Computed values

| Crystal | Symmetry | System | Method | Minimum Ca–Ca separation [Å] |
|---|---|---|---|---|
| Ba5CaSi12 | Cm, no. 8 | dopants on nearby sites | r²SCAN | 3.969 |